Computed values

Ag4MoO5 (I-4), temperature: 300 by Boltzmann equation in r2SCAN+U => average phonon linewidth-to-frequency ratio at 300 K from the Boltzmann transport equation with r2SCAN+U 12.13 %